DFT results

Calculations on SrLaC4 [C2/m, No. 12] with DFT (r2SCAN) yield an ω_p of 3.59 eV, a r.m.s. Fermi speed of 6.87 ×10⁵ m/s, a product of resistivity and mean free path of 27.2 ×10⁻¹⁶ Ω m², a minimum plasma frequency of 2.63 eV, an ω_p,max of 4.25 eV and a ρλ product along the best axis of 21.0 ×10⁻¹⁶ Ω m². With DFT (r2SCAN), we obtain for WMoRu2 [P4/mmm, No. 123] a Debye temperature from elastic constants of 406.5 K. Calculations on V2Rh3In [P4/mmm, No. 123] with DFT (r2SCAN) yield an absolute value of eQV_zz/h at the indium nucleus of 105 MHz and a highest ν_NQR(In) of 17.6 MHz. Calculations on NO3Br [P2_12_12_1, No. 19] with r²SCAN+rVV10 yield a theoretical minimum vertical gap between the valence and conduction bands of 2.50 eV. Calculations on SrIr2GeSi [P4/nmm, No. 129] with DFT (r2SCAN) yield a theoretical bandgap of 0.0 eV. With hybrid DFT (HSE06), we obtain for a vacancy of S next to a vacancy of Zn in zinc-blende ZnS [F-43m] a metastable (+1/0) thermodynamic transition level above the valence band edge of 0.19 eV, a metastable (+1/0) thermodynamic transition level below the conduction band edge of 3.18 eV, a metastable (0/-1) thermodynamic transition level above the valence band edge of 2.84 eV, a metastable (0/-1) thermodynamic transition level below the conduction band edge of 0.53 eV, a metastable (-1/-2) thermodynamic transition level above the valence band edge of 1.81 eV and a metastable (-1/-2) thermodynamic transition level below the conduction band edge of 1.56 eV. With DFT (r2SCAN), we obtain for Y2Ni3GaSn4 [P-4m2] a mean atomic volume of 20 Å³/atom. With DFT (r2SCAN), we obtain for PdAu [C2/m, No. 12] an unscreened free-carrier plasma energy ħω_p of 5.58 eV, a lowest principal unscreened plasma frequency of 5.20 eV, a first (lowest) plasmon energy of 23.37 eV, a plasmonic quality factor −ε_1/ε_2 at 633 nm of 0.47, an α_s (opaque sample) of 35 % and a daylight transmittance of a 10 nm film of 27 %. Calculations on interstitial Na in O3-NaRhO2 [R-3m] with r²SCAN with HSE06 band edges (remark: further charges may be stable) yield a ZPL position for hole capture by a center of charge 0 of 2.28 eV, a reorganisation energy λ for hole capture by a centre of charge 0 of 0.64 eV, an average phonon energy for hole capture in charge state 0 of 55 meV, a classical barrier for nonradiative hole capture in charge state 0 of 1.06 eV, an emission maximum assuming radiative hole capture by a center of charge 0 of 1.64 eV and an emission FWHM at 300 K for hole capture in charge state 0 of 0.50 eV. With DFT (r2SCAN), we obtain for LiBC4N4 [P-43m, No. 215] a theoretical minimum vertical gap between the valence and conduction bands of 6.98 eV. Calculations on CrBi3Se6S2 [C2/m] with vdW-DF2 yield a net magnetic moment μ of 0.1 μB per atom. With DFT (LDA), we obtain for RhPt3(110) surface [P4/mmm, No. 123] (3.9 Å thick film) a work function Φ of 5.9 eV. Calculations on CaPtCuSi2 [I-4m2, No. 119] with DFT (r2SCAN) yield a g(E_F) of 0.42 per eV per atom. With r²SCAN+rVV10, we obtain for InSb-I a net magnetic moment μ of 0.0 μB per atom. Calculations on LiYSiO4 [Pnma, No. 62] with DFT (r2SCAN) yield a shortest Si–O bond length of 1.61 angstrom, a shortest Li–O bond length of 2.16 angstrom and a shortest Y–O bond length of 2.22 angstrom. With DFT (r2SCAN), we obtain for SrGe7N10 [Pc, No. 7] a calculated density of 4.88 g cm⁻³. With r²SCAN+rVV10, we obtain for RbLuTe2 [P6_3/mmc, No. 194] a theoretical bandgap of 1.6 eV. With DFT (r2SCAN), we obtain for CuAlGeSe4 [I-4, No. 82] an EFG V_zz (Se) of 29.3 ×10²¹ V/m² and an EFG asymmetry (Se) of 0.71. With DFT (r2SCAN), we obtain for Mn2NbSi [Fm-3m, No. 225] a magnitude of the spin polarization at the Fermi level of 2 %. With r²SCAN+U, we obtain for FeV6Sb3O24 [R3, No. 146] a Sb 5p PDOS per atom integrated over occupied states of 1.0, an occupied Sb 5p band center relative to the valence band maximum of -4.90 eV, an O 2p PDOS per atom integrated over occupied states of 4.9 and an occupied O 2p band center relative to the valence band maximum of -2.10 eV. Calculations on TlCaSeBr [R3m] with r²SCAN+rVV10 shifted to the HSE06 gap yield a refractive index in the long-wavelength limit of 2.28, a high-frequency relative permittivity of 5.21, a refractive index n (λ = 589 nm) of 2.42, a long-wavelength Δn of 0.031, an optical birefringence at 589 nm of 0.030 and a ν_d of 12. With DFT (r2SCAN), we obtain for the (011) surface of Ca2NiSn6 [Amm2] (ending in Sn over Sn and Ni) a work function Φ of 4.3 eV. Calculations on Sr4Ir6O19(100) surface [I23, No. 197] with DFT (r2SCAN) yield an adsorption energy E_ads of H at the r2SCAN level of -1.62 eV, an energy of adsorption of CH3 (r²SCAN meta-GGA) of -0.38 eV and a r2SCAN adsorption energy of H relative to that of CH3 of -1.24 eV. With DFT (r2SCAN), we obtain for V54B [P4/mmm, No. 123] (NSP calculation) a heat of formation of 0.0 eV/atom. Calculations on Na3Y(CO3)3 [Ama2, No. 40] with DFT (r2SCAN) yield an average QTAIM charge of Na of 0.90 e, an average QTAIM charge of Y of 2.32 e, an average QTAIM charge of C of 2.36 e and an average QTAIM charge of O of -1.34 e. Calculations on LaO(NO3) [Pcca, No. 54] with r²SCAN+rVV10 yield an averaged La self-IFC of 207 N/m, an averaged N self-IFC of 926 N/m and an averaged O self-IFC of 318 N/m. With r²SCAN shifted to the HSE06 gap+SOC, we obtain for Bi2ScAlO6 [P21/c] a RI at 589 nm (along b) of 2.61, a refractive index approximately perpendicular to (001) at a wavelength of 589 nm of 2.66 and a refractive index at 589 nm for light polarized at 10° to a of 2.68. With DFT (r2SCAN), we obtain for Zn6Ga2Al [P-1, No. 2] a C_abs/V of a small sphere in water (400–700 nm) of 4.6 μm²/μm³ and a C_abs/V of a small sphere in water (700–1350 nm) of 1.1 μm²/μm³. With r²SCAN+rVV10, we obtain for Rb2HfSe3 [Cmcm, No. 63] a shortest Hf–Se bond length of 2.45 angstrom and a shortest Rb–Se bond length of 3.43 angstrom. Calculations on KNa2PuCl6 [R3, No. 146] with r²SCAN+rVV10 yield a hull distance of 50 meV per atom, an E_coh per atom of 3.77 eV/atom, a calculated density of 3.21 g cm⁻³ and a ΔH_f (incl. SOC) of -2.285 eV/atom. Calculations on CuInSeS [I2_12_12_1, No. 24] with HSE06+SOC yield a carrier concentration n = p in the undoped material at 600 K of 1.6e+15 cm⁻³ and a carrier concentration n = p in the undoped material at 900 K of 7.9e+16 cm⁻³. With DFT (r2SCAN), we obtain for La2Cu4Al5 [Fmmm, No. 69] a B_0 of 81 GPa.